GaAlPSb (P-4m2, #115); TASK; mean electron mass 0.22 electron masses
Na5P3O10·6H2O (P-1, #2); r²SCAN+rVV10; mean electron mass 0.54 electron masses
Na2RhO2F (P-3m1, #164); DFT-PBEsol; mean electron mass 1.37 electron masses
K3MoO4 (Pmn21, #31); r²SCAN+U; mean electron mass 0.77 electron masses
urea (CH4N2O) (P-421m, #113); rMGGAC; mean electron mass 0.78 electron masses
trirutile Cr2WO6; r²SCAN+U; mean electron mass 1.20 electron masses
Lu2CrO6 (I-42m, #121); TASK (remark: doubtful); mean electron mass 1.76 electron masses
C8H7KO2Se (P21/c, #14); r²SCAN+rVV10; mean electron mass 22.00 electron masses
La2ZnMnO6 (R-3, #148); r²SCAN+U; mean electron mass 1.40 electron masses
LiLa(CN2)2 (P21/m, #11); DFT-r2SCAN; mean electron mass 3.30 electron masses
Pb3P6O6N8 (P-3, #147); DFT-r2SCAN; mean electron mass 0.71 electron masses
alpha-NaMnO2 (C2/m); r²SCAN+U; mean electron mass 1.90 electron masses
InAl4As4Sb (I-4m2); DFT-r2SCAN; mean electron mass 0.14 electron masses
KMoO3(IO3) (P21/c, #14); DFT-r2SCAN; mean electron mass 4.60 electron masses
CuZnMnSnSe4 (I-4, #82); r²SCAN+rVV10; mean electron mass 1.20 electron masses
Ce6ZnSi2S14 (P3); DFT-r2SCAN; mean electron mass 15.00 electron masses
GaAl3P2Sb2 (P-4m2); rev-vdW-DF2; mean electron mass 0.13 electron masses
Pb2SSe (P3m1, #156); DFT (LDA); mean electron mass 0.34 electron masses
BiCdSe2Cl (C2/m); r²SCAN+rVV10; mean electron mass 0.29 electron masses
InGa2AlAsSb3 (Cm, #8); DFT (LDA); mean electron mass 0.02 electron masses
KTi2Br8 (P-1, #2); r²SCAN+U+rVV10; mean electron mass 12.00 electron masses
VAs2O7 (P21); r²SCAN+U; mean electron mass 16.00 electron masses
Sr4CaCdO6 (C2/m, #12); DFT-r2SCAN; mean electron mass 0.42 electron masses
C6H15NO2 (P-1, #2); r²SCAN+rVV10; mean electron mass 1.90 electron masses
CaY2ZrO6 (R3, #146); DFT-r2SCAN; mean electron mass 0.76 electron masses
ThHfFe2H6 (R-3m, #166); DFT-r2SCAN; mean electron mass 2.20 electron masses
RbAuF6 (R-3, #148); DFT-PBEsol (remark: doubtful); mean electron mass 4.60 electron masses
SiO2 (Cmcm); DFT-r2SCAN; mean electron mass 0.64 electron masses [experimental value: SiO2 (amorphous): electron mass = 0.5 m_e (film, tunnelling effective mass, thermally grown thin oxide, Fowler-Nordheim tunnelling)]
Cs5AuO2Se (P4/mmm); optB88-vdW (remark: doubtful); mean electron mass 0.96 electron masses
NpSe2BrCl (P-1, #2); r²SCAN+rVV10; mean electron mass 8.70 electron masses
K2SrPbSi2O7 (P3, #143); WC; mean electron mass 3.78 electron masses
scheelite-type gadolinium orthoarsenate; DFT-HSE06; mean electron mass 0.45 electron masses